Computed values

Within r²SCAN, AlAs2Sc6Se3 (C2/m, no. 12) is found to have a magnitude of e²qQ/h at the As site of 5.91 MHz and a highest ν_NQR(As) of 3.23 MHz.

Within r²SCAN, MgPdY4Zn2 (R-3m, no. 166) is found to have a magnitude of e²qQ/h at the Pd site of 68.8 MHz, a highest ν_NQR(Pd) of 20.7 MHz, a Vzz(Zn) of 1.27 ×10²¹ V/m², an EFG asymmetry parameter η at the Zn site of 0.00, a magnitude of e²qQ/h at the Zn site of 3.75 MHz and a highest ν_NQR(Zn) of 1.13 MHz.

H6I2MnN2 (C2/m, no. 12) was studied in r2SCAN+U+rVV10, where its magnitude of e²qQ/h at the N site equals 2.76 MHz, its highest ν_NQR(N) equals 2.09 MHz, its Vzz(I) equals -14.1 ×10²¹ V/m², its EFG asymmetry parameter η at the I site equals 0.18, its magnitude of e²qQ/h at the I site equals 235 MHz and its highest ν_NQR(I) equals 70.0 MHz.

LiRb2Se4V (Fddd, no. 70) was studied in r2SCAN+rVV10, where its magnitude of e²qQ/h at the Li site equals 0.049 MHz, its highest ν_NQR(Li) equals 0.025 MHz, its Vzz(V) equals -0.47 ×10²¹ V/m², its EFG asymmetry parameter η at the V site equals 0.75, its magnitude of e²qQ/h at the V site equals 0.595 MHz and its highest ν_NQR(V) equals 0.120 MHz.

Within r2SCAN+rVV10, K2BaNp2S7 (I4/mmm) is found to have a magnitude of e²qQ/h at the Ba site of 7.47 MHz and a highest ν_NQR(Ba) of 3.79 MHz.

Within r²SCAN, BaCaCuGe3 (Fmmm, no. 69) is found to have a magnitude of e²qQ/h at the Ca site of 0.260 MHz, a highest ν_NQR(Ca) of 0.055 MHz, a Vzz(Cu) of 4.44 ×10²¹ V/m², an EFG asymmetry parameter η at the Cu site of 0.04, a magnitude of e²qQ/h at the Cu site of 23.6 MHz and a highest ν_NQR(Cu) of 11.8 MHz.

Ni2Sc3Zr2 (C2/m, no. 12) was studied in r²SCAN, where its magnitude of e²qQ/h at the Ni site equals 17.8 MHz and its highest ν_NQR(Ni) equals 9.04 MHz.

BaLa2Mn2O7 (I4/mmm) was studied in r2SCAN+U, where its magnitude of e²qQ/h at the La site equals 78.4 MHz, its highest ν_NQR(La) equals 16.8 MHz, its Vzz(Mn) equals 1.37 ×10²¹ V/m², its EFG asymmetry parameter η at the Mn site equals 0.00, its magnitude of e²qQ/h at the Mn site equals 10.9 MHz and its highest ν_NQR(Mn) equals 3.27 MHz.

Na2Mn2(C2O4)3·2H2O (P2_1/c, no. 14) was studied in r2SCAN+U+rVV10, where its magnitude of e²qQ/h at the Mn site equals 25.9 MHz and its highest ν_NQR(Mn) equals 7.54 MHz.

Within r²SCAN, LaSc2O4 (Cmcm) is found to have a magnitude of e²qQ/h at the Sc site of 13.3 MHz and a highest ν_NQR(Sc) of 2.77 MHz.

Within r²SCAN, ordered Ta0.5Nb0.5GeAs (P4mm, no. 99) is found to have a magnitude of e²qQ/h at the Nb site of 52.5 MHz, a highest ν_NQR(Nb) of 8.75 MHz, a Vzz(Ge) of -12.4 ×10²¹ V/m², an EFG asymmetry parameter η at the Ge site of 0.08, a magnitude of e²qQ/h at the Ge site of 59.0 MHz and a highest ν_NQR(Ge) of 9.82 MHz.

Within r²SCAN, LaPdPtSi2 (P4/nmm, no. 129) is found to have a magnitude of e²qQ/h at the Pd site of 24.9 MHz and a highest ν_NQR(Pd) of 7.48 MHz.

Within r²SCAN, ordered Ba0.5Ca0.5ZnSi (P-3m1, no. 164) is found to have a magnitude of e²qQ/h at the Ca site of 0.075 MHz, a highest ν_NQR(Ca) of 0.016 MHz, a Vzz(Zn) of 11.7 ×10²¹ V/m², an EFG asymmetry parameter η at the Zn site of 0.00, a magnitude of e²qQ/h at the Zn site of 34.4 MHz and a highest ν_NQR(Zn) of 10.3 MHz.

BiSb (R-3m) was studied in r2SCAN+rVV10, where its magnitude of e²qQ/h at the Sb site equals 60.0 MHz and its highest ν_NQR(Sb) equals 18.0 MHz.

Within r2SCAN+U, Br6CaPuRb (P-31c, no. 163) is found to have a magnitude of e²qQ/h at the Ca site of 0.120 MHz, a highest ν_NQR(Ca) of 0.024 MHz, a Vzz(Br) of -7.97 ×10²¹ V/m², an EFG asymmetry parameter η at the Br site of 0.75, a magnitude of e²qQ/h at the Br site of 59.5 MHz and a highest ν_NQR(Br) of 32.4 MHz.

Within r²SCAN, ordered Zr0.5Ti0.5As (P6_3mc, no. 186) is found to have a magnitude of e²qQ/h at the Ti site of 11.7 MHz and a highest ν_NQR(Ti) of 2.51 MHz.

Ba2Br8CrRb (P2/m, no. 10) was studied in r2SCAN+U+rVV10, where its magnitude of e²qQ/h at the Ba site equals 41.5 MHz, its highest ν_NQR(Ba) equals 21.8 MHz, its Vzz(Cr) equals 1.56 ×10²¹ V/m², its EFG asymmetry parameter η at the Cr site equals 0.10, its magnitude of e²qQ/h at the Cr site equals 5.67 MHz and its highest ν_NQR(Cr) equals 2.84 MHz.

Within r2SCAN+U, BaDy2CoO5 (Immm) is found to have a magnitude of e²qQ/h at the Co site of 133 MHz and a highest ν_NQR(Co) of 28.5 MHz.

MnS6Ti2 (P-3m1, no. 164) was studied in r2SCAN+rVV10, where its magnitude of e²qQ/h at the Ti site equals 11.0 MHz and its highest ν_NQR(Ti) equals 2.37 MHz.

GaIn2Pd4Sr (R-3m, no. 166) was studied in r²SCAN, where its magnitude of e²qQ/h at the In site equals 203 MHz, its highest ν_NQR(In) equals 33.8 MHz, its Vzz(Ga) equals -2.42 ×10²¹ V/m², its EFG asymmetry parameter η at the Ga site equals 0.00, its magnitude of e²qQ/h at the Ga site equals 9.99 MHz and its highest ν_NQR(Ga) equals 5.00 MHz.

Sr2Au15Sb2 (R-3m) was studied in r²SCAN, where its magnitude of e²qQ/h at the Sb site equals 65.8 MHz and its highest ν_NQR(Sb) equals 19.8 MHz.

BaEuHgTe3 (Cmcm) was studied in r2SCAN+rVV10, where its magnitude of e²qQ/h at the Eu site equals 64.7 MHz and its highest ν_NQR(Eu) equals 18.5 MHz.

AuBrK4O (Cmcm, no. 63) was studied in r2SCAN+rVV10, where its magnitude of e²qQ/h at the Br site equals 14.6 MHz and its highest ν_NQR(Br) equals 7.29 MHz.

Within r²SCAN, Co3Ge2In2 (C2/m, no. 12) is found to have a magnitude of e²qQ/h at the Ge site of 85.4 MHz and a highest ν_NQR(Ge) of 14.0 MHz.

Within r²SCAN, NbTiZr (C2/m, no. 12) is found to have a magnitude of e²qQ/h at the Ti site of 12.8 MHz, a highest ν_NQR(Ti) of 2.74 MHz, a Vzz(Nb) of 7.01 ×10²¹ V/m², an EFG asymmetry parameter η at the Nb site of 0.16, a magnitude of e²qQ/h at the Nb site of 54.2 MHz and a highest ν_NQR(Nb) of 9.02 MHz.

Within r²SCAN, Ca2CoLa2 (P4/mmm, no. 123) is found to have a magnitude of e²qQ/h at the Co site of 90.9 MHz and a highest ν_NQR(Co) of 19.5 MHz.

Within r2SCAN+rVV10, Ca4BiNTe (Cmcm) is found to have a magnitude of e²qQ/h at the N site of 0.664 MHz, a highest ν_NQR(N) of 0.505 MHz, a Vzz(Te) of -4.16 ×10²¹ V/m² and an EFG asymmetry parameter η at the Te site of 0.35.

CN2O2Y2 (P6_3/mmc, no. 194) was studied in r²SCAN, where its magnitude of e²qQ/h at the O site equals 0.438 MHz, its highest ν_NQR(O) equals 0.131 MHz, its Vzz(N) equals 1.53 ×10²¹ V/m², its EFG asymmetry parameter η at the N site equals 0.00, its magnitude of e²qQ/h at the N site equals 0.757 MHz and its highest ν_NQR(N) equals 0.567 MHz.

Within r²SCAN, BCaPt3 (P-6m2, no. 187) is found to have a magnitude of e²qQ/h at the B site of 0.499 MHz and a highest ν_NQR(B) of 0.250 MHz.

RbGaSiO4 (P31c) was studied in r²SCAN, where its magnitude of e²qQ/h at the Ga site equals 7.57 MHz, its highest ν_NQR(Ga) equals 3.79 MHz, its Vzz(Si) equals 0.23 ×10²¹ V/m² and its EFG asymmetry parameter η at the Si site equals 0.00.

Within r²SCAN, MnRu3Ga2 (Cmmm) is found to have a magnitude of e²qQ/h at the Ga site of 3.90 MHz and a highest ν_NQR(Ga) of 1.98 MHz.

CaCl6KSc (P-31c, no. 163) was studied in r2SCAN+rVV10, where its magnitude of e²qQ/h at the Ca site equals 0.807 MHz, its highest ν_NQR(Ca) equals 0.173 MHz, its Vzz(Sc) equals -0.158 ×10²¹ V/m², its EFG asymmetry parameter η at the Sc site equals 0.00, its magnitude of e²qQ/h at the Sc site equals 0.839 MHz and its highest ν_NQR(Sc) equals 0.180 MHz.